## La5Cu6 [Cmmm]
r2SCAN results
largest atomic moment: 0.10 μB
magnetisation: 0.05 T
size of the spin polarisation at Fermi level: 0.00 %
lead of parallel spins over the best other order: 12 meV per magnetic atom

## YMgRhIr [No. 216]
r2SCAN results
calculated band gap: 0.00 eV

## Rh4Cu [No. 166], (01-15) surface plane
r2SCAN results
surface energy: 2.13 J/m²

## AgZn3InS5 [No. 1], V_Ag, 1a site at (0, 0, 0)
HSE06 results
remark: further charges may be stable
transition level above valence band (0/-1): 0.12 eV
transition level below conduction band (0/-1): 2.29 eV

## NbPd15Zn4 [No. 123]
r2SCAN results
nearest neighbours (Pd–Zn): 2.71 Å
nearest neighbours (Pd–Pd): 2.73 Å
nearest neighbours (Nb–Pd): 2.75 Å

## BaCeP2 [R-3m]
HSE06 results
calculated band gap: 1.02 eV

## SrSb2Se4 [No. 63]
r2SCAN+rVV10 results
electron effective mass: 0.18 electron masses

## ordered SnSe0.5S0.5 [No. 11]
r2SCAN+rVV10 results
mean Bader basin volume (Sn): 23.5 Å³
mean Bader basin volume (Se): 29.7 Å³
mean Bader basin volume (S): 26.9 Å³

## CoAlCl6 [No. 12]
SCAN+rVV10 results
remark: doubtful: it includes the strain energy of another functional's geometry
energy relative to the C2 order: 0.302 meV/atom

## CaAg2GeSe4 [No. 23]
r2SCAN + spin-orbit coupling results
remark: The undoped crystal's own electrons and holes change the coefficient by 10 μV/K or more up to 10¹⁸ per cm³ at 300 K, up to 10¹⁹ at 600 K and up to 10¹⁹ at 900 K, and the second set's often at heavier doping and lower temperature too. Those values hang on the gap, and on giving electrons and holes the same relaxation time. r2SCAN usually makes a gap too narrow. HSE06 gives these bands a gap of 0.63 eV
undoped Seebeck coefficient (300 K): -16 μV/K
undoped Seebeck coefficient (600 K): -7 μV/K
undoped Seebeck coefficient (900 K): -1 μV/K

## Li2Hg2IrO6 [C2/m]
HSE06 results
sizes of the largest moments within atomic spheres (Ir): 0.36 μB
sizes of the largest moments within atomic spheres (O): 0.18 μB

## LaAs2 [No. 64]
r2SCAN+rVV10 results
unscreened plasma energy of free electrons: 4.69 eV
least unscreened plasma energy over polarisations: 0.78 eV
lowest plasmon: 15.46 eV
sunlight absorbed by an opaque piece: 47 %
daylight through a 10 nm film: 44 %
width of hyperbolic range: 1.43 eV

## Cu2ScCrO4 [No. 164]
r2SCAN+U results
gap slope with pressure: 18.6 meV/GPa
calculated gap slope with log volume: -2.84 eV
log moment slope with log volume: 0.33
hydrostatic bulk modulus: 153 GPa

## amorphous (HfO2)0.702(La2O3)0.19(SrO)0.107
r2SCAN+rVV10 results
remark: a learned potential made the glass; this method failed its lab check; its conductivities tend to be low
Allen-Feldman thermal conductivity (600 K): 0.843 W/(m K)

## ordered GeTe0.5S1.5 [No. 5], uniaxial strain ε = +0.5% along [010]
r2SCAN results
median energy of the optical transitions: 5.213 eV
energy relative to the unstrained cell: 0.014 meV/atom
uniaxial stress, positive in tension: 0.129 GPa

## Mo3CAs [No. 63], +1.5% (001) biaxial strain, out-of-plane dimension fixed
MACE-MPA-0 (machine-learned potential) results
energy relative to the unstrained cell: 7.461 meV/atom
mean in-plane stress, positive in tension: 5.761 GPa